DFT results

rhombohedral SnInCl3 in No. 161
functional: r²SCAN+rVV10
volume per atom: 29.5 Å^3/atom

monoclinic N8S15TeAs8F48 in No. 8
functional: rev-vdW-DF2
volume per atom: 16.2 Å^3/atom

RuSi in Pnma
functional: DFT (r2SCAN)
ωp: 3.45 eV
rms band velocity at the Fermi level: 3.11 ×10⁵ m/s
figure of merit ρ0λ: 13.9 ×10⁻¹⁶ Ω m²
smallest intraband plasma frequency: 3.32 eV
maximum plasma frequency: 3.60 eV
ρ × λ (best axis): 13.0 ×10⁻¹⁶ Ω m²

triclinic Ba6Mn5V2O42P11 in No. 1
functional: r²SCAN+U
incompressibility: 54 GPa